Q: What does DD-r2SCANH with spin-orbit coupling give for Ba3Mo2O9 (R-3c)?
A: The excess of the least direct gap over the band gap by DD-r2SCANH is 0.05 eV.

Task: estimate the DD-r2SCANH with spin-orbit coupling result for Ti₃Ga₃Na₄O₁₂I (P4̄3n).
Answer: excess of the least direct gap over the band gap by DD-r2SCANH 0.00 eV

Task: estimate the DD-r2SCANH with spin-orbit coupling result for Ag₂SrSiS₄ (I222).
Answer: excess of the least direct gap over the band gap by DD-r2SCANH 0.35 eV